Simulation summary

| compound | symmetry | method | remark | result | experimental value |
|---|---|---|---|---|---|
| monoclinic Al2GeO6Sr | C2/c | r2SCAN | - | dE_g/dP 5.4 meV/GPa; calculated dE_g/d ln V -0.26 eV; calculated direct band gap deformation potential ∂Eg,dir/∂ln V -1.12 eV; bulk modulus 48.8 GPa | - |
| CsLi2BS3 | Pnma | r2SCAN | - | dE_g/dP -8.0 meV/GPa; calculated dE_g/d ln V 0.19 eV; calculated direct band gap deformation potential ∂Eg,dir/∂ln V 0.28 eV; bulk modulus 23.6 GPa | - |
| tetragonal AgCNH2S2 | I-42d | r2SCAN | - | dE_g/dP -54.5 meV/GPa; calculated dE_g/d ln V 1.80 eV; calculated direct band gap deformation potential ∂Eg,dir/∂ln V 1.15 eV; bulk modulus 33.1 GPa | - |
| monoclinic SrSO4 (strontium sulfate) | P21/c | r2SCAN | - | dE_g/dP 97.6 meV/GPa; calculated dE_g/d ln V -6.36 eV; calculated direct band gap deformation potential ∂Eg,dir/∂ln V -6.41 eV; bulk modulus 65.2 GPa | SrSO4 (celestite, Pnma): bulk modulus = 81.9 GPa |
| SrLa2Te4 | I-42d | r²SCAN+rVV10 | - | dE_g/dP -32.8 meV/GPa; calculated dE_g/d ln V 1.58 eV; calculated direct band gap deformation potential ∂Eg,dir/∂ln V 1.31 eV; bulk modulus 48.2 GPa | - |
| monoclinic C6H5IO | P21/c | r²SCAN+rVV10 | - | dE_g/dP 9.4 meV/GPa; calculated dE_g/d ln V -0.15 eV; calculated direct band gap deformation potential ∂Eg,dir/∂ln V -1.59 eV; bulk modulus 16.4 GPa | - |
| tetragonal MgGeN2 (magnesium germanium nitride) | I-42d | r2SCAN | - | dE_g/dP 42.9 meV/GPa; calculated dE_g/d ln V -7.01 eV; calculated direct band gap deformation potential ∂Eg,dir/∂ln V -7.01 eV; bulk modulus 163 GPa | - |
| monoclinic SnTe6Ti | C2/m | r²SCAN+rVV10 | - | dE_g/dP -90.9 meV/GPa; calculated dE_g/d ln V 2.01 eV; calculated direct band gap deformation potential ∂Eg,dir/∂ln V 1.25 eV; bulk modulus 22.1 GPa | - |
| trigonal MnO6Pt2 | P-31m | r2SCAN | - | dE_g/dP 24.0 meV/GPa; calculated dE_g/d ln V -5.10 eV; calculated direct band gap deformation potential ∂Eg,dir/∂ln V -4.67 eV; d ln M/d ln V 1.00; bulk modulus 213 GPa | - |
| orthorhombic Na3POS3 (sodium trithiophosphate) | Cmc21 | r2SCAN | - | dE_g/dP 80.2 meV/GPa; calculated dE_g/d ln V -2.40 eV; calculated direct band gap deformation potential ∂Eg,dir/∂ln V -2.40 eV; bulk modulus 30.0 GPa | - |
| orthorhombic CsS4SiSm | P212121 | r²SCAN+rVV10 | 4f levels left out | dE_g/dP -41.4 meV/GPa; calculated dE_g/d ln V 1.09 eV; calculated direct band gap deformation potential ∂Eg,dir/∂ln V 1.19 eV; bulk modulus 26.4 GPa | - |
| tetragonal AgF6MgY | P42nm | r2SCAN | - | dE_g/dP -11.4 meV/GPa; calculated dE_g/d ln V 0.88 eV; calculated direct band gap deformation potential ∂Eg,dir/∂ln V 0.76 eV; bulk modulus 77.9 GPa | - |